First-principles data

BaSr4Cu2N4 (barium strontium copper nitride) (space group P4/ncc, no. 130) was studied in r2SCAN, where its unit cell volume (Z = 4) equals 963.6 Å³.
Sr3In11 (space group Immm) was studied in r2SCAN+rVV10, where its unit cell volume equals 780.4 Å³ and its number of formula units Z equals 2.
zinc-blende SiGe (space group F-43m, no. 216) was studied in Tersoff (force field), where its unit cell volume (8 atoms) equals 170.2 Å³.
intermetallic BaMg2Bi2 (space group P-3m1, no. 164) was studied in MACE-MPA-0 (machine-learned potential), where its unit cell volume (Z = 1) equals 173.2 Å³.
Within PET-OMat-S (machine-learned potential), intermetallic Ir3Pt (space group I4/mmm, no. 139) is found to have a unit cell volume of 236.2 Å³, a number of atoms in the cell of 16 and a volume per atom of 14.76 Å³.
famatinite-type Cu3SbSe4 was studied in PBEsol, where its unit cell volume (16 atoms) equals 353.4 Å³ and its volume per atom equals 22.09 Å³.
Within LDA, Yb2CdS4 (space group Fd-3m) is found to have a unit cell volume (56 atoms) of 1287 Å³.
Within SevenNet-l3i5 (machine-learned potential), NaCuAl2O4 (sodium copper aluminum oxide) (space group P-6m2, no. 187) is found to have a unit cell volume (Z = 1) of 86.48 Å³.
WRu2Ni (space group I4/mmm) was studied in HISS, where its unit cell volume (8 atoms) equals 104.9 Å³.
Within LDA, NiPt (space group R-3m) is found to have a unit cell volume (hexagonal axes, Z = 3) of 76.49 Å³.
Within PBE+D3, GaInCuLiO4 (space group P3m1, no. 156) is found to have a unit cell volume of 100.8 Å³, a number of atoms in the cell of 8 and a volume per atom of 12.60 Å³.
ZrBiLaPbO6 (space group R3, no. 146) was studied in HSE06, where its unit cell volume (hexagonal axes) equals 480.8 Å³ and its number of formula units Z equals 3.
Ni4Zn3Si3 (nickel zinc silicide) (space group Pm, no. 6) was studied in SevenNet-0 (machine-learned potential), where its unit cell volume equals 129.1 Å³, its number of atoms in the cell equals 10 and its volume per atom equals 12.91 Å³.
Within PBEsol, RbLiH2Br2Cl2 (space group C2) is found to have a unit cell volume of 392.8 Å³ and a number of atoms in the cell of 16.
Ca2AgGe3 (calcium silver germanide) (space group Fmmm, no. 69) was studied in r2SCAN, where its unit cell volume (48 atoms) equals 1092 Å³ and its volume per atom equals 22.76 Å³.
Within PBE, intermetallic ZrCuInBi (space group P4/nmm, no. 129) is found to have a unit cell volume (Z = 2) of 170.8 Å³.
Within r2SCAN, Fe12N5 (iron nitride) (space group P-31m, no. 162) is found to have a unit cell volume of 347.8 Å³ and a number of atoms in the cell of 34.
Within r2SCAN, intermetallic Cu2Zn3Ga (space group P-3m1, no. 164) is found to have a unit cell volume of 79.08 Å³, a number of atoms in the cell of 6 and a volume per atom of 13.18 Å³.
Within r2SCAN+D4, ThTeF2 (space group P21/m, no. 11) is found to have a unit cell volume (8 atoms) of 166.6 Å³.
Cr2WO6 (chromium tungsten oxide) (space group P-31m, no. 162) was studied in r2SCAN, where its unit cell volume (Z = 1) equals 89.37 Å³ and its volume per atom equals 9.930 Å³.
NiPtTe3 (nickel platinum telluride) (space group R-3m, no. 166) was studied in r2SCAN+rVV10, where its unit cell volume (hexagonal axes) equals 688.2 Å³ and its number of formula units Z equals 6.
Within LDA, GeH4 (space group I-43m, no. 217) is found to have a unit cell volume (Z = 2) of 118.8 Å³.
Within MEAM (force field), intermetallic CoPd2 (space group C2/m, no. 12) is found to have a unit cell volume of 163.0 Å³ and a number of formula units Z of 4.
intermetallic CrFeAl (space group P3m1, no. 156) was studied in r2SCAN, where its unit cell volume (Z = 2) equals 76.50 Å³.